Sr2SSe [R3m] was studied in PET-MAD-S 1.6 (machine-learned potential), where its volume equals 29.3 Å³/atom.
SnS2 [I4/mcm] was studied in r²SCAN, where its volume equals 22.6 Å³/atom.
Within r²SCAN, CoIn8V7O32 [Fmm2] is found to have a volume of 13.6 Å³/atom.
Within r2SCAN+rVV10, HgPtS2 [P2_1/c] is found to have a volume of 20.6 Å³/atom.
Rb2K6Au2O [P-31m] was studied in r²SCAN, where its volume equals 46.7 Å³/atom.
Within GGA-PBEsol, Hf2WAl3 [R-3m] (+1.5% uniaxial strain along [0001]) is found to have a volume of 17.3 Å³/atom.
Within r²SCAN, Li3Sc3GeS8 [R-3m] is found to have a volume of 18.8 Å³/atom.
CoVO4 [C2/m] was studied in HSE06, where its volume equals 10.5 Å³/atom.